DFT results

Within evGW@r2SCAN, Ba3CaS4 in Pmma, orthorhombic is found to have a calculated bandgap energy of 3.9 eV.